DFT-r2SCAN gives Al<sub>4</sub>CuPt<sub>3</sub>Ca<sub>2</sub> (space group P-4m2, no. 115) a unit cell volume (10 atoms) of 185.1 Å³.

DFT-r2SCAN predicts that Al<sub>4</sub>Rh<sub>3</sub>Fe (space group P4/mmm, no. 123) has a conventional cell volume of 103.5 Å³ and a number of formula units Z of 1.